First-principles data

Calculations on B2PAs (space group I-42d) (+1.6% uniaxial strain along [001]) with DD-RSH-CAM yield a calculated band gap of 1.80 eV.